compound  space group  theory  remark  result
triclinic C18H10O4  P-1, triclinic  r²SCAN+D3(BJ)-ATM  -  unit-cell volume 315.7 Å³; number of formula units Z 1
orthorhombic CaAuCu  Imm2, orthorhombic  OFR2  -  unit-cell volume (Z = 4) 236.3 Å³; volume per atom 19.69 Å³
CaZnSi  P-6m2  GGA-PBEsol  -  unit-cell volume (3 atoms) 62.38 Å³
triclinic C16H16CuN2O5  P-1, triclinic  r²SCAN+rVV10  -  unit-cell volume (Z = 2) 744.0 Å³; volume per atom 9.300 Å³
rhombohedral HfSeH2  R3m, rhombohedral  PET-OMAD-S (machine-learned potential)  -  unit-cell volume (hexagonal axes, 12 atoms) 139.1 Å³; volume per atom 11.59 Å³
monoclinic Sr4PBr5  C2/m, monoclinic  GGA-PBEsol  -  unit-cell volume 693.5 Å³; number of atoms in the cell 20; volume per atom 34.68 Å³
orthorhombic MgFeSn2H6  Amm2, orthorhombic  GGA-PBE  -  unit-cell volume (20 atoms) 237.1 Å³
orthorhombic TiNb5  Cmmm, orthorhombic  r2SCAN meta-GGA  -  unit-cell volume (Z = 2) 214.2 Å³
monoclinic NiTi2NbN4  Cm, monoclinic  r2SCAN meta-GGA  -  unit-cell volume 342.4 Å³; number of atoms in the cell 32; volume per atom 10.70 Å³
tetragonal Ag2La3In  P4/mmm, tetragonal  r2SCAN meta-GGA  -  unit-cell volume (6 atoms) 173.1 Å³
tetragonal MnFeCo3Ni3  P-4m2, tetragonal  MEAM (force field)  -  unit-cell volume 90.27 Å³; number of formula units Z 1
orthorhombic GePb5C5Sn  Pmm2, orthorhombic  GGA-PBEsol  -  unit-cell volume (12 atoms) 238.9 Å³
rock-salt cesium fluoride  Fm-3m, cubic  PET-MAD-S 1.6 (machine-learned potential)  -  unit-cell volume (8 atoms) 217.9 Å³; volume per atom 27.24 Å³
cubic NiIn3O6  Pa-3, cubic  r²SCAN+U  -  unit-cell volume (Z = 8) 976.8 Å³; volume per atom 12.21 Å³
Hf5Tl2B8  P-6m2  r2SCAN meta-GGA  -  unit-cell volume (15 atoms) 189.3 Å³
triclinic Hg5S4O14  P-1, triclinic  rev-vdW-DF2  -  unit-cell volume 391.5 Å³; number of atoms in the cell 23
tetragonal SnZnO2  P4mm, tetragonal  optB86b-vdW+U  -  unit-cell volume (Z = 1) 67.40 Å³
tetragonal Al2PAs  P-4m2, tetragonal  GGA-PBE  -  unit-cell volume 88.84 Å³; number of formula units Z 1
FePt2Ni  Cmmm  r2SCAN meta-GGA  -  unit-cell volume (Z = 2) 108.2 Å³
trigonal CaMg(SO4)2  P-3m1, trigonal  r2SCAN meta-GGA  -  unit-cell volume 148.2 Å³; number of formula units Z 1
triclinic AuO2F6  P-1, triclinic  rev-vdW-DF2  doubtful: two programs disagree under rev-vdW-DF2  unit-cell volume (Z = 1) 116.8 Å³
cubic Mg2PtAg  Fm-3m, cubic  PET-OMAD-S (machine-learned potential)  -  unit-cell volume 261.8 Å³; number of atoms in the cell 16
orthorhombic TiGa2  Cmmm, orthorhombic  GGA-PBEsol  -  unit-cell volume 183.2 Å³; number of atoms in the cell 12
KLi2Bi  R-3m  PET-OMAD-S+D3(BJ) (machine-learned potential)  -  unit-cell volume (hexagonal axes) 308.0 Å³; number of atoms in the cell 12; volume per atom 25.67 Å³
monoclinic Hf2VN4  C2/m, monoclinic  r2SCAN meta-GGA  -  unit-cell volume (56 atoms) 705.0 Å³
hcp rubidium  -  BEEF-vdW  -  unit-cell volume (2 atoms) 188.8 Å³
monoclinic La5Nb2O12  C2/m, monoclinic  MACE-MPA-0 (machine-learned potential)  -  unit-cell volume 597.8 Å³; number of atoms in the cell 38
MnAl5  P-62m  GGA-PBEsol  -  unit-cell volume 84.72 Å³; number of formula units Z 1; volume per atom 14.12 Å³
tetragonal LaAg4Zn8  I4/mmm, tetragonal  r2SCAN meta-GGA  -  unit-cell volume (Z = 2) 449.0 Å³
orthorhombic CuFeS2 (copper iron sulfide)  Pna2_1, orthorhombic  r2SCAN meta-GGA  -  unit-cell volume (Z = 4) 288.8 Å³
hexagonal YIr3GaSi  P-6m2, hexagonal  r2SCAN meta-GGA  -  unit-cell volume (6 atoms) 99.30 Å³
orthorhombic AgAlTe2 (silver aluminum telluride)  Pmn2_1, orthorhombic  PET-OMat-S (machine-learned potential)  -  unit-cell volume 255.0 Å³; number of formula units Z 2